Computed values

rhombohedral Tl3Pu3TiS8 [R-3m] by r2SCAN+rVV10 shifted to the HSE06 gap → calculated blueshift of the absorption onset from the bandgap 0.04 eV, direct absorption onset at α = 10 μm⁻¹ 1.65 eV, α_direct at λ = 589 nm 12 per μm, ideal PCE at 0.5 μm absorber thickness (direct transitions only) 32.6 %
Li2Ti6O13 [C2/m], electrons by r2SCAN + SOC (remark: The electrons are so heavy that they may hop rather than move in bands, which the calculation assumes) → S at carrier concentration 1e+18 cm⁻³ and T = 300 K -790 μV K⁻¹, S at carrier concentration 1e+19 cm⁻³ and T = 300 K -592 μV K⁻¹, S at carrier concentration 1e+20 cm⁻³ and T = 300 K -393 μV K⁻¹, S at carrier concentration 1e+21 cm⁻³ and T = 300 K -191 μV K⁻¹
monoclinic Sr2(CO3)2Cl [C2/m] by HSE06 hybrid DFT → calculated energy gap for one spin direction 7.41 eV
cubic Zr2RuPd [Fm-3m] by WC → volume per atom 17.5 Å^3/atom
monoclinic Na2NiPtO4 [P2/m] by r2SCAN+U → electron effective mass along [010] 0.78 m_0, effective electron mass at 15° to the a* axis 1.2 m_0, effective mass of electrons at an angle of 15° to the crystallographic c axis 1.9 m_0
tetragonal LaYIn2Sc4Te4 [I4mm] by vdW-DF2 → volume per atom 30.2 Å^3/atom
trigonal La3N2S [P-3m1] by MACE-MPA-0 (machine-learned potential) → softest optical mode frequency at q = 0 (negative if unstable) 69.66 cm⁻¹
triclinic TeO2 [P-1], electron carriers by HSE06 + SOC → S at carrier concentration 1e+18 cm⁻³ and T = 900 K -747 μV K⁻¹, S at carrier concentration 1e+19 cm⁻³ and T = 900 K -548 μV K⁻¹, S at carrier concentration 1e+20 cm⁻³ and T = 900 K -351 μV K⁻¹, S at carrier concentration 1e+21 cm⁻³ and T = 900 K -156 μV K⁻¹